DFT results

We ran DFT-r2SCAN on HfPd3Al2 in P-3m1 and found that its imaginary dielectric function ε_2 (interband only) at 0.5 eV is 74, its imaginary dielectric function ε_2 (interband only) at 0.75 eV is 41, its imaginary dielectric function ε_2 (interband only) at 1 eV is 24, its imaginary dielectric function ε_2 (interband only) at 1.25 eV is 22, its imaginary dielectric function ε_2 (interband only) at 1.5 eV is 19 and its imaginary dielectric function ε_2 (interband only) at 2 eV is 13.
When Nd2Co2SiC in Immm is calculated with DFT-r2SCAN, the imaginary dielectric function ε_2 (interband only) at 3 eV is 8.1 and the imaginary dielectric function ε_2 (interband only) at 5 eV is 9.5.
We ran DFT-r2SCAN on Ba2Zn2Al in C2/m and found that its imaginary dielectric function ε_2 (interband only) at 0.5 eV is 53, its imaginary dielectric function ε_2 (interband only) at 0.75 eV is 35, its imaginary dielectric function ε_2 (interband only) at 1 eV is 26, its imaginary dielectric function ε_2 (interband only) at 1.25 eV is 21, its imaginary dielectric function ε_2 (interband only) at 1.5 eV is 16 and its imaginary dielectric function ε_2 (interband only) at 2 eV is 12.
We ran DFT-r2SCAN on ordered CuIn0.5Ga1.5 in P-4m2 and found that its imaginary dielectric function ε_2 (interband only) at 0.5 eV is 57, its imaginary dielectric function ε_2 (interband only) at 0.75 eV is 39, its imaginary dielectric function ε_2 (interband only) at 1 eV is 24, its imaginary dielectric function ε_2 (interband only) at 1.25 eV is 14, its imaginary dielectric function ε_2 (interband only) at 1.5 eV is 13 and its imaginary dielectric function ε_2 (interband only) at 2 eV is 35.
When Y2NiRh3 in R-3m is calculated with DFT-r2SCAN, the imaginary dielectric function ε_2 (interband only) at 0.5 eV is 81, the imaginary dielectric function ε_2 (interband only) at 0.75 eV is 65, the imaginary dielectric function ε_2 (interband only) at 1 eV is 57, the imaginary dielectric function ε_2 (interband only) at 1.25 eV is 47, the imaginary dielectric function ε_2 (interband only) at 1.5 eV is 36 and the imaginary dielectric function ε_2 (interband only) at 2 eV is 21.
We ran DFT-r2SCAN on Cu8Ge3 in C2/m and found that its imaginary dielectric function ε_2 (interband only) at 0.5 eV is 142, its imaginary dielectric function ε_2 (interband only) at 0.75 eV is 79, its imaginary dielectric function ε_2 (interband only) at 1 eV is 39, its imaginary dielectric function ε_2 (interband only) at 1.25 eV is 25, its imaginary dielectric function ε_2 (interband only) at 1.5 eV is 18 and its imaginary dielectric function ε_2 (interband only) at 2 eV is 12.
When Sr2PdZn7 in P-4m2 is calculated with DFT-r2SCAN, the imaginary dielectric function ε_2 (interband only) at 3 eV is 6.0 and the imaginary dielectric function ε_2 (interband only) at 5 eV is 4.2.
We ran DFT-r2SCAN on Sc5Rh2 in C2/c and found that its imaginary dielectric function ε_2 (interband only) at 0.5 eV is 82, its imaginary dielectric function ε_2 (interband only) at 0.75 eV is 41, its imaginary dielectric function ε_2 (interband only) at 1 eV is 24, its imaginary dielectric function ε_2 (interband only) at 1.25 eV is 24, its imaginary dielectric function ε_2 (interband only) at 1.5 eV is 23 and its imaginary dielectric function ε_2 (interband only) at 2 eV is 17.
When Zr4IrCu in Cmmm is calculated with DFT-r2SCAN, the imaginary dielectric function ε_2 (interband only) at 3 eV is 13 and the imaginary dielectric function ε_2 (interband only) at 5 eV is 12.
We ran DFT-r2SCAN on ZrNiPdSn in F-43m and found that its imaginary dielectric function ε_2 (interband only) at 0.5 eV is 22, its imaginary dielectric function ε_2 (interband only) at 0.75 eV is 21, its imaginary dielectric function ε_2 (interband only) at 1 eV is 25, its imaginary dielectric function ε_2 (interband only) at 1.25 eV is 20, its imaginary dielectric function ε_2 (interband only) at 1.5 eV is 16 and its imaginary dielectric function ε_2 (interband only) at 2 eV is 16.
When Mg2PtAu4 in I4/mmm is calculated with DFT-r2SCAN, the imaginary dielectric function ε_2 (interband only) at 3 eV is 12 and the imaginary dielectric function ε_2 (interband only) at 5 eV is 5.2.
We ran DFT-r2SCAN on MgSc4Se5 in I4/m and found that its imaginary dielectric function ε_2 (interband only) at 3 eV is 0.71 and its imaginary dielectric function ε_2 (interband only) at 5 eV is 7.8.
When Ca3Mg7Zn4 in C2/m is calculated with DFT-r2SCAN, the imaginary dielectric function ε_2 (interband only) at 0.5 eV is 122, the imaginary dielectric function ε_2 (interband only) at 0.75 eV is 63, the imaginary dielectric function ε_2 (interband only) at 1 eV is 39, the imaginary dielectric function ε_2 (interband only) at 1.25 eV is 27, the imaginary dielectric function ε_2 (interband only) at 1.5 eV is 17 and the imaginary dielectric function ε_2 (interband only) at 2 eV is 9.1.
When In5Bi in Cmmm is calculated with DFT-r2SCAN, the imaginary dielectric function ε_2 (interband only) at 3 eV is 7.9 and the imaginary dielectric function ε_2 (interband only) at 5 eV is 1.5.
We ran DFT-r2SCAN on ScPtIn5 in P4/mmm and found that its imaginary dielectric function ε_2 (interband only) at 3 eV is 17 and its imaginary dielectric function ε_2 (interband only) at 5 eV is 5.1.
When VMo5 in Cmmm is calculated with DFT-r2SCAN, the imaginary dielectric function ε_2 (interband only) at 0.5 eV is 27, the imaginary dielectric function ε_2 (interband only) at 0.75 eV is 21, the imaginary dielectric function ε_2 (interband only) at 1 eV is 31, the imaginary dielectric function ε_2 (interband only) at 1.25 eV is 35, the imaginary dielectric function ε_2 (interband only) at 1.5 eV is 35 and the imaginary dielectric function ε_2 (interband only) at 2 eV is 28.
When FeCuGe in P4/nmm is calculated with DFT-r2SCAN, the imaginary dielectric function ε_2 (interband only) at 3 eV is 14 and the imaginary dielectric function ε_2 (interband only) at 5 eV is 9.5.
We ran r²SCAN+rVV10 on Ba2Ca2BiSbN in I4mm and found that its imaginary dielectric function ε_2 (interband only) at 0.5 eV is 24, its imaginary dielectric function ε_2 (interband only) at 0.75 eV is 5.9, its imaginary dielectric function ε_2 (interband only) at 1 eV is 4.7, its imaginary dielectric function ε_2 (interband only) at 1.25 eV is 4.0, its imaginary dielectric function ε_2 (interband only) at 1.5 eV is 1.4 and its imaginary dielectric function ε_2 (interband only) at 2 eV is 1.1.
We ran r²SCAN+rVV10 on Sr2AgBi2 in C2/m and found that its imaginary dielectric function ε_2 (interband only) at 3 eV is 13 and its imaginary dielectric function ε_2 (interband only) at 5 eV is 5.7.
When SrPtSnSi2 in I4mm is calculated with DFT-r2SCAN, the imaginary dielectric function ε_2 (interband only) at 3 eV is 17 and the imaginary dielectric function ε_2 (interband only) at 5 eV is 7.3.
When TiTaWRh in F-43m is calculated with DFT-r2SCAN, the imaginary dielectric function ε_2 (interband only) at 3 eV is 23 and the imaginary dielectric function ε_2 (interband only) at 5 eV is 13.
We ran DFT-r2SCAN on Ti2CuGe2 in C2/m and found that its imaginary dielectric function ε_2 (interband only) at 3 eV is 15 and its imaginary dielectric function ε_2 (interband only) at 5 eV is 12.
We ran DFT-r2SCAN on BaPdZn2 in R-3m and found that its imaginary dielectric function ε_2 (interband only) at 0.5 eV is 42, its imaginary dielectric function ε_2 (interband only) at 0.75 eV is 47, its imaginary dielectric function ε_2 (interband only) at 1 eV is 25, its imaginary dielectric function ε_2 (interband only) at 1.25 eV is 20, its imaginary dielectric function ε_2 (interband only) at 1.5 eV is 14 and its imaginary dielectric function ε_2 (interband only) at 2 eV is 9.5.
When Nd2Al3Ge4 in Cmce is calculated with DFT-r2SCAN, the imaginary dielectric function ε_2 (interband only) at 3 eV is 23 and the imaginary dielectric function ε_2 (interband only) at 5 eV is 8.3.